First-principles data

formula & symmetry & case & functional & remark & result \\
\hline
Rb₃Dy₂ErO₆ & C2/m & - & DFT-r2SCAN & - & hole effective mass along the a axis 1.8 m₀; hole effective mass along b 1.9 m₀; hole effective mass m_h* normal to the (001) plane 3.5 m₀ \\
PtAl (110) (P2₁3) contact to CdSe (112̄0) (P6₃mc) & - & - & r2SCAN+rVV10 with HSE06 band edges & this method failed a lab check: a barrier's change between two metals on one substrate & n-type Schottky barrier height 0.43 eV; p-type Schottky barrier height 1.03 eV \\
La₂Ir₄Ge₃Sb & P4̄m2 & - & DFT-r2SCAN & - & V_zz at the La nucleus 5.81 ×10²¹ V/m²; EFG asymmetry (La) 0.16; La quadrupolar coupling constant C_Q (absolute value) 28.9 MHz; highest pure quadrupole resonance frequency of lanthanum 6.18 MHz; V_zz at the Sb nucleus -13.2 ×10²¹ V/m²; EFG asymmetry (Sb) 0.00 \\
AlTa₃N₄ & Pm3̄m & (111) face, outermost layer 4 N, subsurface AlTa₃ & DFT-r2SCAN & - & work function 4.0 eV \\
K₃SrAm₂O₆ & C2/m & - & DFT-r2SCAN & - & Sr 4d contribution to N(E_F) in states per eV per Sr atom 0.009; Am 6d contribution to N(E_F) in states per eV per Am atom 0.011; Am 5f contribution to N(E_F) in states per eV per Am atom 0.37; O 2p contribution to N(E_F) in states per eV per O atom 0.031 \\
Ag3Br2Cl & P3m1 & - & r2SCAN+rVV10 & - & V_zz at the Cl nucleus -1.50 ×10²¹ V/m²; EFG asymmetry (Cl) 0.00; Cl quadrupolar coupling constant C_Q (absolute value) 2.97 MHz; highest pure quadrupole resonance frequency of chlorine 1.48 MHz \\
CdRhNiPb & F4̄3m & - & DFT (LDA) & - & volume per atom 16 Å³/atom \\
NaPt₃O₄ & Pm3̄n & Sn_{Pt}, 1/12 substitution & BEEF-vdW & - & energy of substitution -2.0 eV \\
melt-quenched amorphous GeAsSe (atomic ratio Ge:As:Se = 18:32:50) & - & - & r2SCAN+D3 & a learned potential made the glass & energy of formation -0.070 eV per atom \\
Cd₅OS₄ & I4̄m2 & N_{S}, 4f position, fractional coordinates 0, 0.5, 0.66 & r2SCAN with HSE06 band edges & - & photoluminescence linewidth at 300 K for recombination of a conduction-band electron with the defect in charge state 0 0.38 eV \\
Ba₂AlSe₄ & P2₁/m & - & DFT-HSE06 & - & computed energy band gap 0.0 eV \\
NaZn(OH)₃ (sodium zinc trihydroxide) & P4₂bc & - & DFT-r2SCAN & - & effective hole mass along the crystallographic c axis 17 m₀ \\